Calculated properties

| compound | theory | remark | volumetric change from elements to compound [%] | heat of formation (ΔH_form) [eV/atom] | energy relative to competing phases [eV/atom] |
|---|---|---|---|---|---|
| CuSn with Au on 2 of 10 Cu sites and Al on 1 of 10 Sn sites | r²SCAN | - | -2.57 | -0.0847 | 0.033 |
| Au2Bi with 2/16 substitution of Au atoms by Zn and 2/8 substitution of Bi atoms by In | r²SCAN | it fails the test of stability | -7.08 | -0.0358 | 0.0621 |
| Au10In3 with 2/20 substitution of Au atoms by Cu and 1/6 substitution of In atoms by Sb | r²SCAN | - | -6.14 | -0.0901 | 0.031 |
| CuAl with 4/10 substitution of Cu atoms by Pt and 5/10 substitution of Al atoms by Bi | r²SCAN | it fails the test of stability | -5.07 | -0.248 | 0.25 |